First-principles data

Within DFT (r2SCAN), KAgHfF6 (P312) is found to have an E_hull of 50 meV atom⁻¹, an atomization energy per atom of 4.92 eV atom⁻¹, a density ρ of 4.42 g/cm3 and a formation energy E_f calculated with spin–orbit coupling (SOC) of -3.210 eV atom⁻¹.

Gd(SeO3)Cl (Pnma) was studied in DFT (r2SCAN), where its E_hull equals 0.0 meV atom⁻¹, its atomization energy per atom equals 4.91 eV atom⁻¹ and its density ρ equals 4.61 g/cm3.

CePaO4 (R-3m) was studied in DFT (r2SCAN), where its E_hull equals 0.0 meV atom⁻¹, its atomization energy per atom equals 7.59 eV atom⁻¹, its density ρ equals 8.69 g/cm3 and its formation energy E_f calculated with spin–orbit coupling (SOC) equals -3.982 eV atom⁻¹.

Within DFT (r2SCAN), Nd3NS3 (Pnma) (remark: 4f levels left out) is found to have an E_hull of 0.0 meV atom⁻¹ and a density ρ of 5.53 g/cm3.

C6H18Cl2N18O4Zn (P3) was studied in r²SCAN+rVV10, where its E_hull equals 434 meV atom⁻¹, its atomization energy per atom equals 3.96 eV atom⁻¹ and its density ρ equals 2.01 g/cm3.

Within DFT (r2SCAN), Ir2S3 (R-3c) is found to have an E_hull of 0.0 meV atom⁻¹, an atomization energy per atom of 5.13 eV atom⁻¹, a density ρ of 9.74 g/cm3 and a formation energy E_f calculated with spin–orbit coupling (SOC) of -0.503 eV atom⁻¹. In experiments on Ir2S3 (Pbcn), the cohesive energy is 5.06 eV per atom and the formation enthalpy is -234 kJ/mol. In experiments on Ir2S3 (orthorhombic, Pbcn), the density is 10.2 g/cm³ (298 K).

Rb2KMnF6 (I4/m) was studied in r²SCAN+U, where its E_hull equals 0.0 meV atom⁻¹ and its density ρ equals 3.64 g/cm3.

Within r²SCAN+rVV10, In2PaBr6 (P21/c) is found to have an E_hull of 0.0 meV atom⁻¹, an atomization energy per atom of 3.62 eV atom⁻¹, a density ρ of 5.01 g/cm3 and a formation energy E_f calculated with spin–orbit coupling (SOC) of -1.276 eV atom⁻¹.

Rb2MgFeH6 (P-3m1) was studied in DFT (r2SCAN), where its E_hull equals 0.0 meV atom⁻¹, its atomization energy per atom equals 2.48 eV atom⁻¹ and its density ρ equals 2.87 g/cm3.

CsLaMnS3 (Cmcm) was studied in r²SCAN+rVV10, where its E_hull equals 33 meV atom⁻¹, its atomization energy per atom equals 4.78 eV atom⁻¹ and its density ρ equals 3.93 g/cm3.

Within r²SCAN+rVV10, C4H5CdN3O6 (P2_1/c) is found to have an E_hull of 127 meV atom⁻¹, an atomization energy per atom of 4.76 eV atom⁻¹ and a density ρ of 2.61 g/cm3.

Within DFT (r2SCAN), Ba3Gd2IrO9 (P-3m1) is found to have an E_hull of 2 meV atom⁻¹, an atomization energy per atom of 5.87 eV atom⁻¹, a density ρ of 7.45 g/cm3 and a formation energy E_f calculated with spin–orbit coupling (SOC) of -2.749 eV atom⁻¹.